Computed values

Within r²SCAN, tetragonal ordered Hf0.2Zr0.8Ta0.4Nb0.6Al6 (I4mm) is found to have an energy liberated by reaction with solid Al of 0.00 eV per Al atom and a weight gain in the first step of aluminum uptake of 0.0 %.